First-principles data

[PBEsol+DMFT] Ag1 Fe1 S2 (P6_3/mmc): electronic heat capacity coefficient γ = 41.88 mJ/(mol K²)
[PBEsol+DMFT] Rh1 Ti2 W1, (110)-oriented film, approximately 9 Å thick, with Hf on the outermost Ti sites: electronic heat capacity coefficient γ = 9.196 mJ/(mol K²)
[PBEsol+DMFT] body-centered cubic Mo: electronic heat capacity coefficient γ = 1.503 mJ/(mol K²) [observed: Sommerfeld coefficient 1.83 mJ/(mol K²) (natural isotopic composition)]
[PBEsol+DMFT] Co4 Ni3 Pt1 (Pmm2): electronic heat capacity coefficient γ = 146.80 mJ/(mol K²)
[PBEsol+DMFT] Ni2 Sb1 Y1 (P6_3/mmc): electronic heat capacity coefficient γ = 11.956 mJ/(mol K²)
[PBEsol+DMFT] Ba1 Pd2 Sb2 Zr1 (P-3m1), (0001) in-plane biaxial strain of +3%: electronic heat capacity coefficient γ = 5.400 mJ/(mol K²)
[PBEsol+DMFT] Bi1 Hf2 Sb1 Ti2 (I4mm): electronic heat capacity coefficient γ = 10.134 mJ/(mol K²)
[PBEsol+DMFT] As1 Cu1 O1 Pd1 (P4/nmm): electronic heat capacity coefficient γ = 10.900 mJ/(mol K²)